First-principles data

- ordered Ba₀.₇₅Sr₀.₂₅ (space group Fm3̄m, #225): rMS-RPBEl cell volume (16 atoms) 1056 Å³, volume per atom 65.98 Å³
- Ti₈Sn (space group Cmcm, #63): PBE unit cell volume 639.0 Å³, number of atoms in the cell 36, volume per atom 17.75 Å³
- Fr2ZnTe2 (space group Ibam): PET-MAD-S 1.6 (machine-learned potential) conventional cell volume (20 atoms) 905.5 Å³
- FeCuIr4Al8 (space group Pmmm): PET-OMat-S (machine-learned potential) unit-cell volume (14 atoms) 208.3 Å³, volume per atom 14.88 Å³
- ordered Ga₀.₅Al₀.₅P (space group F4̄3m, #216): GFN1-xTB (tight binding) conventional cell volume 1403 Å³, number of atoms in the cell 64
- In₁₂C₂PN₃ (space group P1, #1): PBEsol unit-cell volume 325.4 Å³, number of formula units Z 1, volume per atom 18.08 Å³
- ThPt₆B₂ (space group C2/m, #12): r2SCAN cell volume V 284.0 Å³, number of atoms in the cell 18
- K3Tl(TeO3)2 (space group P3): r2SCAN+rVV10 cell volume V 237.8 Å³, number of atoms in the cell 12
- Li₂CuTaTe₄ (space group P4̄2m, #111): HSE06 conventional cell volume 263.5 Å³, number of atoms in the cell 8, volume per atom 32.93 Å³
- Cs2LiIrO6 (space group Fm-3m): PBEsol unit-cell volume 594.6 Å³, number of atoms in the cell 40
- OsIr₃ (space group Cmmm, #65): PBEsol unit-cell volume 112.0 Å³, number of formula units Z 2
- NaGdSe₂ (space group R3̄m, #166): PBEsol cell volume V (hexagonal axes, Z = 3) 304.8 Å³, volume per atom 25.40 Å³